Computed values

Within r²SCAN, cubic TaRh<sub>2</sub>Cu in Fm-3m, #225 (remark: metallic, and in good metals electrons carry most of the heat) is found to have a bulk over shear modulus of 4.09, a longitudinal sound speed of 5.00 km/s, a transverse sound speed of 2.15 km/s, a mean sound speed of 2.43 km/s, a Debye temperature of 299 K and a minimum lattice thermal conductivity of 0.88 W/(m K).

Within r²SCAN, tetragonal Y<sub>3</sub>Cu<sub>2</sub>Zn in P4/mmm, #123 is found to have an absorption of a small sphere in water (400 to 700 nm) of 24 μm²/μm³ and an absorption of a small sphere in water (700 to 1350 nm) of 8.4 μm²/μm³.

Within r²SCAN, cubic Sc<sub>6</sub>Au<sub>2</sub>ON in Fm-3m, #225 is found to have an interband ε2 (0.5 eV) of 33, an interband ε2 (0.75 eV) of 16, an interband ε2 (1 eV) of 15, an interband ε2 (1.25 eV) of 14, an interband ε2 (1.5 eV) of 14 and an interband ε2 (2 eV) of 19.

triclinic Y<sub>3</sub>AgO<sub>6</sub> in P-1, #2 was studied in r²SCAN, where its percent change of axes for 1 percent of volume (a) equals 0.32, its percent change of axes for 1 percent of volume (b) equals 0.23 and its percent change of axes for 1 percent of volume (c) equals 0.40.

Within r²SCAN, hexagonal ErPtIn in P-62m, #189 is found to have a field gradient Vzz (In) of 4.38 ×10²¹ V/m², a field gradient's asymmetry (In) of 0.77, a quadrupole coupling size (In) of 81.8 MHz and a highest NQR line (In) of 12.9 MHz.

Within r²SCAN+U, monoclinic Rb<sub>2</sub>NaMnO<sub>4</sub> in P2<sub>1</sub>/m, #11 is found to have an electron effective mass of 8.80 m_e.

rhombohedral Tl<sub>2</sub>PbMgO<sub>6</sub> in R3, #146 was studied in r²SCAN, where its hole mass (in the ab plane) equals 3.0 m_e and its hole mass (along c) equals 5.2 m_e.

Within r²SCAN, tetragonal MgPtCu<sub>2</sub> in I-4m2, #119 is found to have an electrons per atom (filled shells, Pt 5d) of 9.4, a band centre from the Fermi level (filled shells, Pt 5d) of -3.36 eV, an electrons per atom (filled shells, Cu 3d) of 9.8 and a band centre from the Fermi level (filled shells, Cu 3d) of -2.87 eV.

H<sub>i</sub> in monoclinic MgZn<sub>2</sub>Te<sub>3</sub> in Cc, #9 was studied in DD-RSH-CAM, where its transition level above valence band (+1/-1) equals 1.36 eV and its transition level below conduction band (+1/-1) equals 1.76 eV.

monoclinic ZnGa<sub>2</sub>Te<sub>2</sub>Se<sub>2</sub> in C2, #5 was studied in r²SCAN+rVV10 and r²SCAN, where its elastic constant (C46) equals 0.1 GPa.

Within HSE, K<sub>Ba</sub> in orthorhombic Ba<sub>2</sub>YGaTe<sub>5</sub> in Cmc2<sub>1</sub>, #36 (4a (0, 0.13, 0.36)) (remark: further charges may be stable) is found to have a transition level above valence band (+1/-1) of 0.07 eV and a transition level below conduction band (+1/-1) of 1.01 eV.

Within r²SCAN, orthorhombic NiB in Pnma, #62 (remark: without LO-TO splitting) is found to have a highest zone-center phonon of 792 cm-1.

Within r²SCAN, orthorhombic CuGaO<sub>2</sub> in Pna2<sub>1</sub>, #33 is found to have a formation energy of -1.34 eV/atom.

tetragonal AgCuHgGeTe<sub>4</sub> in I-4, #82 (+1.6% uniaxial deformation along [110]) was studied in B3LYP, where its calculated smallest direct gap equals 0.422 eV.

Within r²SCAN+U, triclinic CuZn<sub>11</sub>Mo<sub>12</sub>O<sub>48</sub> in P1, #1 is found to have a field gradient Vzz (Cu) of -18.6 ×10²¹ V/m², a field gradient's asymmetry (Cu) of 0.51, a quadrupole coupling size (Cu) of 98.9 MHz and a highest NQR line (Cu) of 51.5 MHz.

Within r²SCAN, NdFe4B4 in P42/n is found to have a field gradient Vzz (Fe) of -5.76 ×10²¹ V/m², a field gradient's asymmetry (Fe) of 0.61, a field gradient Vzz (B) of 1.16 ×10²¹ V/m², a field gradient's asymmetry (B) of 0.25, a quadrupole coupling size (B) of 1.14 MHz and a highest NQR line (B) of 0.574 MHz.

Within r²SCAN+U, trigonal BaCrV<sub>2</sub>O<sub>8</sub> in P-3m1, #164 (remark: has imaginary modes) is found to have a most imaginary phonon frequency of -228 cm-1 and a highest phonon frequency of 1002 cm-1.

Within r²SCAN, CrO(SeO4) in P-1 is found to have an energy above hull of 55 meV/atom, a cohesive energy of 4.10 eV/atom and a density of 4.13 g/cm³.

Within HSE, triclinic Ba<sub>2</sub>Ni<sub>7</sub>F<sub>18</sub> in P-1, #2 is found to have a sizes of the largest moments within atomic spheres (Ni) of 1.76 μB.

tetragonal TiRhIrIn in I-4m2, #119 was studied in r²SCAN, where its absorption of a small sphere in water (400 to 700 nm) equals 8.5 μm²/μm³ and its absorption of a small sphere in water (700 to 1350 nm) equals 4.6 μm²/μm³.

SrAu2F8 in I-4 was studied in r²SCAN, where its electron mass (in the ab plane) equals 12 m_e and its electron mass (along c) equals 35 m_e.

Within r²SCAN shifted to the HSE06 gap+SOC, rhombohedral Rb<sub>4</sub>HgBi<sub>2</sub> in R-3m, #166 is found to have a refractive index at long wavelengths of 2.59, an electronic permittivity of 6.73, a refractive index at 589 nm of 3.23, a birefringence at long wavelengths of 0.802, a birefringence at 589 nm of 1.877 and an onset of direct absorption at 1 per μm of 1.12 eV.

tetragonal AgIn<sub>3</sub>P<sub>2</sub>Se<sub>2</sub> in P-4m2, #115 was studied in GGA-PBEsol, where its lowest optical phonon at the zone centre (negative if imaginary) equals 29.55 cm⁻¹.

Within HSE, Ca on Ga's site next to F on N's site in wurtzite GaN in P63mc is found to have a binding energy (positive if they attract) (Fermi level at the valence band's top) of 1.40 eV, a binding energy (positive if they attract) (Fermi level at mid-gap) of 1.91 eV, a binding energy (positive if they attract) (Fermi level at the conduction band's bottom) of 1.05 eV and a binding energy (positive if they attract) (between neutral defects) of 3.59 eV.

cubic MgHfRuPt in F-43m, #216 was studied in r²SCAN, where its permittivity at 633 nm (ε1) equals -1.1 and its permittivity at 633 nm (ε2) equals 13.

Within GW (G0W0 from r²SCAN), v<sub>O</sub>[0] (next to 1 Al and 2 Ta) in monoclinic ScAlTa<sub>2</sub>O<sub>8</sub> in P2/m, #10 (24-atom supercell) is found to have a calculated widest gap near the Fermi level of 2.080 eV and a calculated gap between filled and empty levels of 1.517 eV.

orthorhombic Ta<sub>2</sub>CoIrGe<sub>2</sub> in Pmc2<sub>1</sub>, #26 (+2.4% isotropic strain within the (100) plane) was studied in rSCAN (remark: doubtful: the average over energy may be far from the value at the Fermi level itself, and can even change the other way), where its density of states within about 0.4 eV of the Fermi level equals 0.388 states/eV per atom.

V<sub>Ba</sub> in monoclinic Ba<sub>2</sub>TiOF<sub>6</sub> in Cc, #9 (4a (0, 0.12, 0)) was studied in HSE, where its transition level above valence band (+2/+1) equals 0.96 eV, its transition level below conduction band (+2/+1) equals 4.91 eV, its transition level above valence band (+1/0) equals 1.42 eV, its transition level below conduction band (+1/0) equals 4.44 eV, its transition level above valence band (0/-2) equals 1.98 eV and its transition level below conduction band (0/-2) equals 3.89 eV.

monoclinic Fr<sub>4</sub>Rb<sub>3</sub>F<sub>8</sub> in C2/m, #12 was studied in r²SCAN, where its electrons per atom (filled shells, Rb 4p) equals 6.0, its band centre from the Fermi level (filled shells, Rb 4p) equals -8.16 eV, its electrons per atom (filled shells, F 2p) equals 5.8 and its band centre from the Fermi level (filled shells, F 2p) equals -0.90 eV.

Within PET-OMat-S (machine-learned potential), the (100) surface of Ti2TaNi2Al5 in P4/mbm (8.6 Å film) is found to have a surface energy of 1.58 J/m2.

ScTaRh2Sb2 in Pmn21 was studied in r²SCAN, where its electrons per atom (filled shells, Sb 5s) equals 1.5, its band centre from the valence band top (filled shells, Sb 5s) equals -10.26 eV, its electrons per atom (filled shells, Sb 5p) equals 3.6 and its band centre from the valence band top (filled shells, Sb 5p) equals -3.64 eV.

Within r²SCAN with HSE06 band edges, Sm<sub>Zr</sub> in c-Zr<sub>3</sub>N<sub>4</sub> in I-43d, #220 (host decomposition products as atomic reservoirs) is found to have a formation energy with Fermi level in mid gap of 1.94 eV.